1. Ba$_3$Co(CN)$_3$ (P6$_3$/m, no. 176): r²SCAN NN C–N separation 1.24 Å, NN Co–C separation 1.75 Å, NN Ba–N separation 2.76 Å
2. TiPd4Au2 (C2/m): r²SCAN NN Pd–Pd separation 2.72 Å, NN Ti–Pd separation 2.73 Å, NN Pd–Au separation 2.78 Å
3. calcium indium tin oxide CaIn$_2$SnO$_6$ (R3, no. 146): r²SCAN NN Sn–O separation 2.07 Å, NN In–O separation 2.11 Å, NN Ca–O separation 2.26 Å
4. Pd$_6$InBi intermetallic (P4/mmm, no. 123): r²SCAN NN Pd–In separation 2.83 Å, NN Pd–Pd separation 2.83 Å, NN Pd–Bi separation 2.86 Å
5. MgHfRhCu intermetallic (F-43m, no. 216): r²SCAN NN Hf–Rh separation 2.75 Å, NN Mg–Cu separation 2.75 Å
6. NpPd$_2$Au$_3$ intermetallic (Imm2, no. 44): r²SCAN NN Au–Au separation 2.70 Å, NN Pd–Au separation 2.70 Å, NN Np–Pd separation 3.15 Å
7. lanthanum gold oxide La$_3$AuO$_6$ (P2/m, no. 10): r²SCAN NN Au–O separation 2.01 Å, NN La–O separation 2.33 Å
8. FeCoPd6 (P4/mmm): r²SCAN NN Co–Pd separation 2.71 Å, NN Fe–Pd separation 2.71 Å, NN Pd–Pd separation 2.71 Å
9. RbGdNiO3 (Cmcm): r2SCAN+U NN Ni–O separation 1.91 Å, NN Gd–O separation 2.31 Å, NN Rb–O separation 2.99 Å
10. rhodium selenide Rh$_3$Se$_2$ (C2/c, no. 15): r²SCAN NN Rh–Se separation 2.35 Å
11. zirconium cobalt silicide ZrCo$_6$Si$_6$ (P6/mmm, no. 191): r²SCAN NN Co–Si separation 2.33 Å, NN Si–Si separation 2.33 Å, NN Zr–Si separation 2.57 Å
12. hafnium tantalum molybdenum oxide HfTaMoO$_6$ (P-31c, no. 163): r2SCAN+U NN Ta–O separation 1.99 Å, NN Hf–O separation 2.08 Å, NN Mo–O separation 2.17 Å